{"compound": "Mo₂Ta₂CN₃", "space_group": "P3m1", "method": "MACE-MPA-0 (machine-learned potential)", "unit cell volume (8 atoms) [Å³]": 85.94}
{"compound": "BaMn₄FeGe₂Sb", "space_group": "P4/mmm", "method": "r2SCAN", "unit cell volume [Å³]": 358.4, "number of atoms in the cell": 18, "volume per atom [Å³]": 19.91}
{"compound": "CaCuIn₂", "space_group": "Cmcm", "method": "r2SCAN", "cell volume (Z = 4) [Å³]": 353.9, "volume per atom [Å³]": 22.12}
{"compound": "Pd₅Ru", "space_group": "Cmmm", "method": "GAM", "conventional cell volume [Å³]": 186.7, "number of atoms in the cell": 12, "volume per atom [Å³]": 15.56}
{"compound": "CaYPdPt", "space_group": "F4̄3m", "method": "r2SCAN", "volume of the conventional unit cell (16 atoms) [Å³]": 335.7, "volume per atom [Å³]": 20.98}
{"compound": "Li12AgTi5Si6O29", "space_group": "P4mm", "method": "r2SCAN", "unit-cell volume [Å³]": 550.7, "number of atoms in the cell": 53, "volume per atom [Å³]": 10.39}
{"compound": "Ba2BiNbO6", "space_group": "Fm-3m", "method": "r2SCAN", "conventional cell volume (Z = 4) [Å³]": 637.2}
{"compound": "Pb₂CdI₆", "space_group": "P3̄1m", "method": "HSE06+D3", "unit-cell volume [Å³]": 379.7, "number of formula units Z": 1, "volume per atom [Å³]": 42.19}
{"compound": "CsCr₃O₈", "space_group": "Pnma", "method": "r2SCAN+U", "unit cell volume (Z = 4) [Å³]": 742.1, "volume per atom [Å³]": 15.46}
{"compound": "KNa₄I₅", "space_group": "I4/mmm", "method": "PBEsol", "unit-cell volume [Å³]": 701.1, "number of formula units Z": 2}
{"compound": "Zr₂NiAu₃", "space_group": "P4mm", "method": "MACE-MPA-0 (machine-learned potential)", "cell volume V [Å³]": 108.4, "number of formula units Z": 1, "volume per atom [Å³]": 18.06}
{"compound": "Ni₅Ag", "space_group": "P4/mmm", "method": "PET-OMat-S (machine-learned potential)", "unit cell volume (6 atoms) [Å³]": 71.50}
{"compound": "ordered Cs₀.₅Rb₀.₅LaO₂", "space_group": "P6̄m2", "method": "SevenNet-l3i5 (machine-learned potential)", "volume of the conventional unit cell [Å³]": 166.8, "number of atoms in the cell": 8, "volume per atom [Å³]": 20.84}
{"compound": "TaZnAl", "space_group": "P4/nmm", "method": "r2SCAN+SOC", "volume of the conventional unit cell [Å³]": 98.24, "number of atoms in the cell": 6, "volume per atom [Å³]": 16.37}
{"compound": "Sb2TeSe2", "space_group": "C2/m", "method": "r2SCAN+rVV10", "unit cell volume (Z = 4) [Å³]": 597.2}
{"compound": "copper zinc tin sulfide (Cu₂ZnSnS₄)", "space_group": "I4̄2m", "method": "PBEsol", "cell volume [Å³]": 311.0, "number of atoms in the cell": 16}